DFT results

HSE06, on the structure from r2SCAN+rVV10 predicts that AgAu3Se2 [R-3m] has a high-frequency dielectric constant (HSE06) of 9.22.
HSE06, on the structure from r2SCAN predicts that Ca1 Na4 O18 P6 [C2/c, No. 15] has a high-frequency dielectric constant (HSE06) of 2.31.
HSE06, on the structure from r2SCAN gives Pb2GaF7 [Fm-3m] a high-frequency dielectric constant (HSE06) of 3.65.
HSE06, on the structure from r2SCAN gives C2 Cd1 N2 S2 [Pm, No. 6] a high-frequency dielectric constant (HSE06) of 3.08.